Calculations on orthorhombic TiTaGe<sub>2</sub> [Amm2] with DFT-PBE yield a unit cell volume (Z = 2) of 133.6 Å³ and a volume per atom of 16.70 Å³.

With r²SCAN+rVV10, we obtain for monoclinic Sn<sub>31</sub>MoSe<sub>32</sub> [Cm] a unit cell volume (128 atoms) of 3438 Å³ and a volume per atom of 26.86 Å³.

Calculations on tetragonal PbCdS<sub>2</sub> [I4/mcm] with MACE-MPA-0 (machine-learned potential) yield a unit-cell volume of 370.2 Å³, a number of formula units Z of 4 and a volume per atom of 23.14 Å³.

Calculations on monoclinic Si<sub>3</sub>N<sub>2</sub>H<sub>3</sub>Cl<sub>7</sub> [Cm] with r²SCAN+D4 yield a unit cell volume of 696.6 Å³, a number of formula units Z of 2 and a volume per atom of 23.22 Å³.

With DFT-r2SCAN, we obtain for tetragonal TlIO<sub>4</sub> (thallium periodate) [I4<sub>1</sub>/a] a unit cell volume of 442.3 Å³, a number of atoms in the cell of 24 and a volume per atom of 18.43 Å³.

With r²SCANh, we obtain for tetragonal Nd<sub>4</sub>CdS<sub>5</sub>F<sub>4</sub> [P4/nmm] a conventional cell volume (Z = 2) of 513.5 Å³ and a volume per atom of 18.34 Å³.

With DFT-PBE, we obtain for trigonal Cu<sub>2</sub>ZnHfO<sub>4</sub> [P-3m1] a unit cell volume of 104.4 Å³, a number of atoms in the cell of 8 and a volume per atom of 13.05 Å³.

With PET-OMat-S (machine-learned potential), we obtain for monoclinic SnPb<sub>5</sub>S<sub>6</sub> [P2/m] a unit cell volume (Z = 1) of 320.3 Å³.

With vdW-DF, we obtain for γ-copper(I) iodide a unit cell volume of 250.8 Å³, a number of formula units Z of 4 and a volume per atom of 31.36 Å³.

With DFT-r2SCAN, we obtain for TiTaAlC [P63mc] a volume of the unit cell (Z = 2) of 112.1 Å³.

With DFT-PBEsol, we obtain for orthorhombic Sr<sub>3</sub>NiN<sub>3</sub> [Cmcm] a unit cell volume of 482.7 Å³, a number of atoms in the cell of 28 and a volume per atom of 17.24 Å³.

With MACE-MPA-0 (machine-learned potential), we obtain for trigonal CrTiSiC<sub>3</sub> [P3m1] a cell volume (Z = 1) of 67.17 Å³.

Calculations on Zr2N2O [I4/mmm] with DFT-r2SCAN yield a cell volume (Z = 2) of 178.2 Å³.

Calculations on Y4SnSiS2 [I-4m2] with DFT-HSE06 yield a unit cell volume of 391.7 Å³ and a number of atoms in the cell of 16.

With DFT-HSE06, we obtain for triclinic HgGaAlSeTe<sub>3</sub> [P1] a cell volume V (Z = 1) of 218.7 Å³ and a volume per atom of 31.24 Å³.

Calculations on trigonal Ca<sub>2</sub>IrPtO<sub>6</sub> [P-3m1] with DFT-r2SCAN yield a unit cell volume of 131.2 Å³ and a number of formula units Z of 1.